DFT results

a calculation of masses (PBEsol's bands fitted to HSE06's, with spin-orbit coupling) predicts that BaTl2Te2 (R-3m) (carriers: holes) has an assured complexity factor of the holes in HSE06 of 1 and a least vertical distance from the holes' band to the next, near its edge, in HSE06 of 0.81 eV.

a calculation of masses (PBEsol's bands fitted to HSE06's, with spin-orbit coupling) gives AlCuAsI (Pmm2) (carriers: holes) an assured complexity factor of the holes in HSE06 of 3.3 and a least vertical distance from the holes' band to the next, near its edge, in HSE06 of 0.16 eV.